Simulation summary

Task: estimate the r2SCAN result for Fe2CrCSn [P4/mmm] (+3% uniaxial deformation along [001]).
Answer: lowest optical phonon at the zone centre (negative if imaginary) 135.9 cm⁻¹

Task: estimate the r²SCAN+rVV10 result for the Ti5Se4(110)/NaCl(100) interface (remark: this method failed a lab check: work of separation).
Answer: work of separation 0.312 J/m²